DFT (r2SCAN) run on CrVO4-type thallium(III) phosphate, at 300 K finished: frequency below which phonons contribute 50% of κL in 100 nm grains = 64 cm^-1, frequency below which phonons contribute 90% of κL in 100 nm grains = 223 cm^-1
DFT (r2SCAN) run on PdPtF6 (No. 148), at 600 K finished: frequency below which phonons contribute 50% of κL in 100 nm grains = 59 cm^-1, frequency below which phonons contribute 90% of κL in 100 nm grains = 108 cm^-1
DFT (r2SCAN) run on gadolinium scandate (No. 148), at 600 K finished: frequency below which phonons contribute 50% of κL in 100 nm grains = 65 cm^-1, frequency below which phonons contribute 90% of κL in 100 nm grains = 272 cm^-1
DFT (r2SCAN) run on Nb4Co5Bi5 (No. 82), at 600 K finished: frequency below which phonons contribute 50% of κL in 100 nm grains = 52 cm^-1, frequency below which phonons contribute 90% of κL in 100 nm grains = 115 cm^-1
DFT (r2SCAN) run on CdIn2GeN4 (No. 121), at 600 K finished: frequency below which phonons contribute 50% of κL in 100 nm grains = 79 cm^-1, frequency below which phonons contribute 90% of κL in 100 nm grains = 166 cm^-1
DFT (r2SCAN) run on MgZrPd2Sb2 (No. 122), at 600 K finished: frequency below which phonons contribute 50% of κL in 100 nm grains = 59 cm^-1, frequency below which phonons contribute 90% of κL in 100 nm grains = 111 cm^-1
DFT (r2SCAN) run on BeGeN2 (No. 33), at 600 K finished: frequency below which phonons contribute 50% of κL in 100 nm grains = 144 cm^-1, frequency below which phonons contribute 90% of κL in 100 nm grains = 317 cm^-1
r²SCAN+rVV10 run on IrBr3 (C2/m), at 300 K finished: frequency below which phonons contribute 50% of κL in 100 nm grains = 48 cm^-1, frequency below which phonons contribute 90% of κL in 100 nm grains = 99 cm^-1
DFT (r2SCAN) run on CdSO4·H2O (P21/c), at 300 K finished: frequency below which phonons contribute 50% of κL in 100 nm grains = 41 cm^-1
r²SCAN+rVV10 run on ZrP2Se6 (No. 146), at 300 K finished: frequency below which phonons contribute 50% of κL in 100 nm grains = 37 cm^-1, frequency below which phonons contribute 90% of κL in 100 nm grains = 109 cm^-1
DFT (r2SCAN) run on perovskite dysprosium orthogallate, at 300 K finished: frequency below which phonons contribute 50% of κL in 100 nm grains = 81 cm^-1, frequency below which phonons contribute 90% of κL in 100 nm grains = 288 cm^-1
DFT (r2SCAN) run on ReAlGe (No. 107), at 600 K finished: frequency below which phonons contribute 50% of κL in 100 nm grains = 112 cm^-1, frequency below which phonons contribute 90% of κL in 100 nm grains = 173 cm^-1
r²SCAN+rVV10 run on BiScTe3 (R3m), at 600 K finished: frequency below which phonons contribute 50% of κL in 100 nm grains = 36 cm^-1, frequency below which phonons contribute 90% of κL in 100 nm grains = 75 cm^-1
DFT (r2SCAN) run on Ca2Pt3O8 (No. 166), at 300 K finished: frequency below which phonons contribute 50% of κL in 100 nm grains = 92 cm^-1, frequency below which phonons contribute 90% of κL in 100 nm grains = 221 cm^-1
r²SCAN+rVV10 run on Sr3Ca3TiS8 (R-3m), at 300 K finished: frequency below which phonons contribute 50% of κL in 100 nm grains = 63 cm^-1, frequency below which phonons contribute 90% of κL in 100 nm grains = 172 cm^-1
DFT (r2SCAN) run on Ag2HfF6 (No. 189), at 300 K finished: frequency below which phonons contribute 50% of κL in 100 nm grains = 81 cm^-1, frequency below which phonons contribute 90% of κL in 100 nm grains = 249 cm^-1
DFT (r2SCAN) run on BaGa4Sb2O12 (No. 87), at 600 K finished: frequency below which phonons contribute 50% of κL in 100 nm grains = 74 cm^-1, frequency below which phonons contribute 90% of κL in 100 nm grains = 231 cm^-1
DFT (r2SCAN) run on pyrochlore ytterbium ruthenate, at 600 K finished: frequency below which phonons contribute 50% of κL in 100 nm grains = 53 cm^-1, frequency below which phonons contribute 90% of κL in 100 nm grains = 303 cm^-1
DFT (r2SCAN) run on niobium dioxide (No. 5), at 600 K finished: frequency below which phonons contribute 50% of κL in 100 nm grains = 84 cm^-1, frequency below which phonons contribute 90% of κL in 100 nm grains = 269 cm^-1
DFT (r2SCAN) run on BiAu3O6 (No. 12), at 600 K finished: frequency below which phonons contribute 50% of κL in 100 nm grains = 61 cm^-1, frequency below which phonons contribute 90% of κL in 100 nm grains = 407 cm^-1
r²SCAN+U run on V2SiO4 (No. 227), at 300 K finished: frequency below which phonons contribute 50% of κL in 100 nm grains = 157 cm^-1, frequency below which phonons contribute 90% of κL in 100 nm grains = 282 cm^-1
DFT (r2SCAN) run on Cu2Ge3O8 (No. 12), at 300 K finished: frequency below which phonons contribute 50% of κL in 100 nm grains = 93 cm^-1, frequency below which phonons contribute 90% of κL in 100 nm grains = 265 cm^-1
r²SCAN+U run on CaMg30VO32 (No. 123), at 300 K finished: frequency below which phonons contribute 50% of κL in 100 nm grains = 170 cm^-1, frequency below which phonons contribute 90% of κL in 100 nm grains = 342 cm^-1
r²SCAN+rVV10 run on CsLuS2 (No. 194), at 600 K finished: frequency below which phonons contribute 50% of κL in 100 nm grains = 59 cm^-1, frequency below which phonons contribute 90% of κL in 100 nm grains = 112 cm^-1